{"formula": "triclinic Sn3Ge3Si2C4", "sg": "P1", "xc": "r2SCAN", "volume of the conventional unit cell [Å³]": 203.8, "number of formula units Z": 1, "volume per atom [Å³]": 16.98}
{"formula": "orthorhombic MnFeGaO4", "sg": "Imma", "xc": "r²SCAN+U", "cell volume V (Z = 4) [Å³]": 302.1, "volume per atom [Å³]": 10.79}
{"formula": "NiNbO4", "sg": "P2/c", "xc": "PBEsol", "cell volume V [Å³]": 121.5, "number of atoms in the cell": 12, "volume per atom [Å³]": 10.12}
{"formula": "monoclinic NaB3O5 (sodium triborate)", "sg": "P21/c", "xc": "HSE06", "volume of the conventional unit cell (Z = 12) [Å³]": 1217}
{"formula": "rhombohedral Ba3NpS6", "sg": "R-3c", "xc": "r²SCAN+rVV10", "unit cell volume (hexagonal axes) [Å³]": 1818, "number of formula units Z": 6}
{"formula": "Ag2GeS3", "sg": "Cmc21", "xc": "PBE", "conventional cell volume [Å³]": 551.8, "number of formula units Z": 4}
{"formula": "rhombohedral MgSnAs2", "sg": "R3m", "xc": "RPBE", "conventional cell volume (hexagonal axes, 12 atoms) [Å³]": 362.5}
{"formula": "monoclinic FeAsSe", "sg": "P21/c", "xc": "r2SCAN", "conventional cell volume (12 atoms) [Å³]": 189.7}
{"formula": "trigonal Ti3Ta2AlC2", "sg": "P3m1", "xc": "PET-OMat-S (machine-learned potential)", "cell volume V [Å³]": 116.2, "number of atoms in the cell": 8}
{"formula": "tetragonal Li3MgTl4", "sg": "P-4m2", "xc": "PBEsol", "volume of the unit cell (Z = 1) [Å³]": 180.4, "volume per atom [Å³]": 22.55}
{"formula": "tetragonal NiPd4Ag", "sg": "P4/mmm", "xc": "r2SCAN", "unit cell volume (6 atoms) [Å³]": 87.72}
{"formula": "hexagonal AlB5N6", "sg": "P-62m", "xc": "rev-vdW-DF2", "cell volume (Z = 1) [Å³]": 115.1, "volume per atom [Å³]": 9.590}
{"formula": "rhombohedral Sr2SbCl", "sg": "R-3m", "xc": "r²SCAN+rVV10", "unit cell volume (hexagonal axes) [Å³]": 406.6, "number of formula units Z": 3}
{"formula": "tetragonal Sr2La4Sn3O2", "sg": "I4/mmm", "xc": "r2SCAN", "volume of the conventional unit cell [Å³]": 661.3, "number of atoms in the cell": 22}
{"formula": "orthorhombic VCoB", "sg": "Pnma", "xc": "PBEsol", "cell volume V [Å³]": 110.6, "number of formula units Z": 4}
{"formula": "orthorhombic Y2BeO4", "sg": "Pnma", "xc": "r2SCAN", "unit cell volume [Å³]": 363.4, "number of atoms in the cell": 28, "volume per atom [Å³]": 12.98}
{"formula": "tetragonal W5Mo3", "sg": "P4/mmm", "xc": "r2SCAN", "unit cell volume [Å³]": 126.4, "number of formula units Z": 1}
{"formula": "tetragonal In3GaAs4", "sg": "P-4m2", "xc": "PBEsol", "cell volume [Å³]": 214.4, "number of formula units Z": 1}
{"formula": "hexagonal PuPdIn", "sg": "P63/mmc", "xc": "r2SCAN", "unit cell volume (6 atoms) [Å³]": 126.5, "volume per atom [Å³]": 21.09}
{"formula": "cubic Er6Cu16Al7", "sg": "Fm-3m", "xc": "r2SCAN", "unit cell volume (116 atoms) [Å³]": 1801, "volume per atom [Å³]": 15.53}
{"formula": "monoclinic SrPt2As2", "sg": "P21/c", "xc": "r2SCAN", "unit-cell volume [Å³]": 401.1, "number of atoms in the cell": 20}
{"formula": "tetragonal BaFeCO2", "sg": "P4/mmm", "xc": "SevenNet-0 (machine-learned potential)", "cell volume (Z = 1) [Å³]": 66.54}
{"formula": "scheelite-type barium molybdate", "sg": "I41/a", "xc": "vdW-DF2", "volume of the conventional unit cell [Å³]": 428.4, "number of atoms in the cell": 24}
{"formula": "orthorhombic Ti2CoAuP2", "sg": "Pmn21", "xc": "PET-OMat-S (machine-learned potential)", "unit-cell volume (12 atoms) [Å³]": 170.3}
{"formula": "tetragonal Sc2Ir4ZnAl", "sg": "P4/mmm", "xc": "r2SCAN", "unit cell volume [Å³]": 119.7, "number of atoms in the cell": 8}
{"formula": "Fe2C", "sg": "I4/mcm", "xc": "SOGGA", "conventional cell volume (Z = 4) [Å³]": 100.0, "volume per atom [Å³]": 8.336}
{"formula": "rhombohedral K2AuH", "sg": "R-3m", "xc": "r2SCAN", "volume of the unit cell (hexagonal axes) [Å³]": 352.8, "number of atoms in the cell": 12}
{"formula": "monoclinic Sc3Se2Te2", "sg": "C2/m", "xc": "N12", "cell volume (Z = 2) [Å³]": 340.5, "volume per atom [Å³]": 24.32}
{"formula": "wurtzite zinc sulfide", "xc": "PET-MAD-S 1.6 (machine-learned potential)", "volume of the unit cell [Å³]": 78.44, "number of atoms in the cell": 4}
{"formula": "SbAlF6", "sg": "R-3", "xc": "r2SCAN", "unit cell volume (hexagonal axes, Z = 3) [Å³]": 324.9, "volume per atom [Å³]": 13.54}
{"formula": "tetragonal MnI2Cl4", "sg": "I-4", "xc": "r²SCAN+U", "cell volume V (Z = 2) [Å³]": 801.8, "volume per atom [Å³]": 57.27}
{"formula": "orthorhombic Au2SO4 (gold(I) sulfate)", "sg": "Fddd", "xc": "MACE-MPA-0+D3(BJ) (machine-learned potential)", "volume of the unit cell [Å³]": 943.6, "number of formula units Z": 8}